Computed values

[OFR2] trigonal BaFeSbO6 (P312, trigonal), AFM stacking of FM (0001) layers (remark: doubtful: it includes the strain energy of another functional's geometry): total energy with respect to the ferromagnetically initialised solution = -1.70 meV per Fe atom